[DFT (r2SCAN)] RuBi2O6 (C2/m), S substituting for Bi (8-fold site), 1 in 8: lattice parameter along the a axis = 16.17 Å, unit cell dimension b = 3.753 Å, unit cell dimension c = 8.279 Å, mean distance between the dopant and its 8 nearest neighbours = 2.585 Å, change in average atomic volume = 3.936 %
[DFT (r2SCAN)] MgHgSi₂P₄ (No. 82), point defect Ag(Hg), 1 in 5: lattice parameter along the a axis = 5.689 Å, unit cell dimension c = 10.31 Å, mean distance between the dopant and its 4 nearest neighbours = 2.502 Å, change in average atomic volume = -0.567 %
[r2SCAN+D3(BJ)] TaSn3S4Se4 (Pm), As substituting for Se (site 1 of 3), 1 in 8: lattice parameter along the a axis = 6.070 Å, unit cell dimension b = 7.516 Å, unit cell dimension c = 6.467 Å, mean distance between the dopant and its 3 nearest neighbours = 2.647 Å, change in average atomic volume = 0.203 %
[hybrid DFT (HSE06)] InGaB₂N₄ (No. 121): lattice parameter along the a axis = 4.074 Å, unit cell dimension c = 8.785 Å